Simulation summary

According to r2SCAN + spin-orbit coupling, SrGa2As2 in P2/m, no. 10 (remark: The undoped crystal's own electrons and holes change the coefficient by 10 μV/K or more up to 10¹⁹ per cm³ at 900 K, and the second set's often at heavier doping and lower temperature too. Those values hang on the gap, and on giving electrons and holes the same relaxation time. r2SCAN usually makes a gap too narrow. HSE06 gives these bands a gap of 0.83 eV) has an intrinsic Seebeck coefficient at 300 K of -422 μV/K, an intrinsic Seebeck coefficient at 600 K of -222 μV/K and an intrinsic Seebeck coefficient at 900 K of -141 μV/K.
At the HSE06 + spin-orbit coupling level, BiTeS in C2/m, no. 12 shows an intrinsic Seebeck coefficient at 300 K of -55 μV/K, an intrinsic Seebeck coefficient at 600 K of -121 μV/K and an intrinsic Seebeck coefficient at 900 K of -141 μV/K.
At the r2SCAN + spin-orbit coupling level, Cu2B2SeS3 in C2, no. 5 shows a Seebeck coefficient along the maximum-conductivity direction at zero doping and T = 900 K of -298 μV/K, an undoped Seebeck coefficient along the second-best conducting direction at 900 K of -543 μV/K and an intrinsic Seebeck coefficient along the least conductive principal axis at 900 K of -704 μV/K.
At the HSE06 + spin-orbit coupling level, Ba3Zr2S7 in I4/mmm, no. 139 shows an intrinsic Seebeck coefficient at 600 K of -789 μV/K and an intrinsic Seebeck coefficient at 900 K of -554 μV/K.
According to r2SCAN + spin-orbit coupling, delafossite AgInO2 in R-3m (remark: The undoped crystal's own electrons and holes change the coefficient by 10 μV/K or more up to 10¹⁸ per cm³ at 600 K and up to 10¹⁹ at 900 K, and the second set's often at heavier doping and lower temperature too. Those values, of which some even have their sign reversed, hang on the gap, and on giving electrons and holes the same relaxation time. r2SCAN usually makes a gap too narrow. HSE06 gives these bands a gap of 1.61 eV) has an intrinsic Seebeck coefficient at 600 K of -306 μV/K and an intrinsic Seebeck coefficient at 900 K of -197 μV/K.
At the r2SCAN + spin-orbit coupling level, HfZrTiNi2Pd2As4 in Pm, no. 6 (remark: The undoped crystal's own electrons and holes change the coefficient by 10 μV/K or more up to 10²⁰ per cm³ at 300 K, up to 10²¹ at 600 K and up to 10²¹ at 900 K, and the second set's often at heavier doping and lower temperature too. Those values, of which some even have their sign reversed, hang on the overlap, and on giving electrons and holes the same relaxation time. r2SCAN can close a real gap. HSE06 gives these bands no gap) shows an intrinsic Seebeck coefficient along the least conductive principal axis at 300 K of -7 μV/K, an intrinsic Seebeck coefficient along the least conductive principal axis at 600 K of -41 μV/K and an intrinsic Seebeck coefficient along the least conductive principal axis at 900 K of -68 μV/K.
According to HSE06 + spin-orbit coupling, Ba4Bi2O in P21/m, no. 11 has a Seebeck coefficient along the maximum-conductivity direction at zero doping and T = 300 K of -572 μV/K, a Seebeck coefficient along the maximum-conductivity direction at zero doping and T = 600 K of -373 μV/K, a Seebeck coefficient along the maximum-conductivity direction at zero doping and T = 900 K of -268 μV/K, an undoped Seebeck coefficient along the second-best conducting direction at 600 K of -464 μV/K and an undoped Seebeck coefficient along the second-best conducting direction at 900 K of -355 μV/K.
At the r2SCAN + spin-orbit coupling level, Bi2TeI in R-3m, no. 166 (remark: The undoped crystal's own electrons and holes change the coefficient by 10 μV/K or more up to 10²⁰ per cm³ at 300 K, up to 10²⁰ at 600 K and up to 10²¹ at 900 K, and the second set's often at heavier doping and lower temperature too. Those values, of which some even have their sign reversed, hang on the overlap, and on giving electrons and holes the same relaxation time. r2SCAN can close a real gap. HSE06 gives these bands no gap) shows an intrinsic Seebeck coefficient at 600 K of -5 μV/K.
At the r2SCAN + spin-orbit coupling level, BaSrAs2 in P-62m, no. 189 (remark: The undoped crystal's own electrons and holes change the coefficient by 10 μV/K or more up to 10¹⁸ per cm³ at 600 K and up to 10¹⁹ at 900 K, and the second set's often at heavier doping and lower temperature too. Those values, of which some even have their sign reversed, hang on the gap, and on giving electrons and holes the same relaxation time. r2SCAN usually makes a gap too narrow. HSE06 gives these bands a gap of 0.82 eV) shows an intrinsic Seebeck coefficient at 300 K of -412 μV/K, an intrinsic Seebeck coefficient at 600 K of -304 μV/K and an intrinsic Seebeck coefficient at 900 K of -292 μV/K.
According to r2SCAN + spin-orbit coupling, SrMg2P2 in P-3m1 has a thermopower S (undoped, a direction, 900 K) of -527 μV/K and an intrinsic Scc(900 K) of 361 μV/K.
At the HSE06 hybrid DFT level, ErB2C2 in P4/mbm, no. 127 shows a thermopower S (undoped, a direction, 300 K) of -1 μV/K, a thermopower S (undoped, a direction, 600 K) of -3 μV/K, a thermopower S (undoped, a direction, 900 K) of -4 μV/K, an intrinsic Scc(300 K) of -12 μV/K, an intrinsic Scc(600 K) of -22 μV/K and an intrinsic Scc(900 K) of -27 μV/K.
According to r2SCAN + spin-orbit coupling, orthorhombic Ca2Si in Pnma (remark: The undoped crystal's own electrons and holes change the coefficient by 10 μV/K or more up to 10¹⁸ per cm³ at 600 K and up to 10¹⁹ at 900 K, and the second set's often at heavier doping and lower temperature too. Those values, of which some even have their sign reversed, hang on the gap, and on giving electrons and holes the same relaxation time. r2SCAN usually makes a gap too narrow. HSE06 gives these bands a gap of 0.71 eV) has a thermopower S (undoped, a direction, 300 K) of 574 μV/K, a thermopower S (undoped, a direction, 600 K) of 286 μV/K, a thermopower S (undoped, a direction, 900 K) of 139 μV/K, an intrinsic b-axis thermopower at 300 K of -896 μV/K, an intrinsic b-axis thermopower at 600 K of -506 μV/K and an intrinsic b-axis thermopower at 900 K of -372 μV/K.
At the HSE06 + spin-orbit coupling level, Zn5TeSe4 in R3m shows an intrinsic Seebeck coefficient at 600 K of -462 μV/K and an intrinsic Seebeck coefficient at 900 K of -345 μV/K.
According to HSE06 + spin-orbit coupling, Bi2SeS2 in Immm, no. 71 has an intrinsic Seebeck coefficient at 300 K of 37 μV/K, an intrinsic Seebeck coefficient at 600 K of -21 μV/K and an intrinsic Seebeck coefficient at 900 K of -57 μV/K.
According to HSE06 + spin-orbit coupling, IrBi2 in P21/c, no. 14 has a Seebeck coefficient along the maximum-conductivity direction at zero doping and T = 300 K of 60 μV/K, a Seebeck coefficient along the maximum-conductivity direction at zero doping and T = 600 K of 69 μV/K, a Seebeck coefficient along the maximum-conductivity direction at zero doping and T = 900 K of 42 μV/K, an undoped Seebeck coefficient along the second-best conducting direction at 300 K of -87 μV/K, an undoped Seebeck coefficient along the second-best conducting direction at 600 K of -52 μV/K and an undoped Seebeck coefficient along the second-best conducting direction at 900 K of -50 μV/K.
At the r2SCAN + spin-orbit coupling level, perovskite barium zirconium trisulfide (remark: The undoped crystal's own electrons and holes change the coefficient by 10 μV/K or more up to 10¹⁸ per cm³ at 900 K, and the second set's often at heavier doping and lower temperature too. Those values hang on the gap, and on giving electrons and holes the same relaxation time. r2SCAN usually makes a gap too narrow. HSE06 gives these bands a gap of 1.75 eV) shows a thermopower S (undoped, a direction, 900 K) of -596 μV/K, an intrinsic b-axis thermopower at 900 K of -628 μV/K and an intrinsic Scc(900 K) of -586 μV/K.